Simulation summary

With r2SCAN+rVV10, we obtain for Sn2Ni2NbSc (I-42d) a volume of 18.0 Å³/atom.
With DFT-r2SCAN, we obtain for Ni4MnCa2Ge3 (P-4m2) an electrons per atom (filled shells, Ge 4p) of 3.5 and a band centre from the Fermi level (filled shells, Ge 4p) of -3.30 eV.
With DFT-r2SCAN, we obtain for HfGe2 (P6222) a states at the Fermi level per eV per atom of its element (Hf 5d) of 0.57, a states at the Fermi level per eV per atom of its element (Ge 4s) of 0.025 and a states at the Fermi level per eV per atom of its element (Ge 4p) of 0.18.
Calculations on Ni2SrTeO6 (R3) with r2SCAN+U yield a rms displacement along one axis at 298 K (Sr) of 0.085 Å, a rms displacement along one axis at 298 K (Ni) of 0.073 Å, a rms displacement along one axis at 298 K (Te) of 0.058 Å and a rms displacement along one axis at 298 K (O) of 0.082 Å.